DFT results

Calculations on ZrTiN2 [P-3m1, No. 164] with hybrid DFT (HSE06) yield a cell volume of 84.92 Å³ and a number of formula units Z of 2.
Calculations on Pb3Sn2ZnTe6 [C2/m] with DFT (r2SCAN) yield a cell volume (24 atoms) of 775.4 Å³.
Calculations on LaAu3Ga3 [Pmmn, No. 59] with DFT (r2SCAN) yield a cell volume of 275.4 Å³, a number of formula units Z of 2 and a volume per atom of 19.67 Å³.
With DFT (r2SCAN), we obtain for LaNiMn2N3 [Cmcm, No. 63] a cell volume (Z = 4) of 336.8 Å³.
Calculations on LiScSTe [P3m1] with DFT (PBEsol) yield a cell volume (4 atoms) of 93.14 Å³.
Calculations on MnCo2B3 [Pnma, No. 62] with DFT (r2SCAN) yield a cell volume (Z = 4) of 190.1 Å³.
With DFT (LDA), we obtain for CdPbPCl [P3m1, No. 156] a cell volume (Z = 2) of 185.9 Å³.
With DFT (r2SCAN), we obtain for TaIr [Pm-3m, No. 221] a cell volume of 32.66 Å³ and a number of atoms in the cell of 2.
With DFT (PBEsol), we obtain for MnNi5 [Cmmm] a cell volume (12 atoms) of 127.8 Å³.
Calculations on SrH2PbO2Br2 [Cm, No. 8] with DFT (r2SCAN) yield a cell volume of 312.9 Å³ and a number of atoms in the cell of 16.
Calculations on HfWSi4 [Amm2, No. 38] with vdW-DF-cx yield a cell volume (Z = 2) of 181.1 Å³ and a volume per atom of 15.09 Å³.
Calculations on Mn3CoIn4 [P4/mmm] with DFT (PBEsol) yield a cell volume (8 atoms) of 127.7 Å³.
Calculations on TiSnPtS6 [P-31c, No. 163] with r2SCAN+rVV10 yield a cell volume (18 atoms) of 379.6 Å³ and a volume per atom of 21.09 Å³.
Calculations on GeBiSe3 [P-31m, No. 162] with PET-OMat-S+D3(BJ) (machine-learned potential) yield a cell volume (Z = 2) of 271.6 Å³.
Calculations on BaSb2B2O7 [R32, No. 155] with DFT (r2SCAN) yield a cell volume (hexagonal axes, Z = 3) of 496.7 Å³.
With DFT (r2SCAN), we obtain for Hf2AgN [Cmcm, No. 63] a cell volume of 250.4 Å³ and a number of atoms in the cell of 16.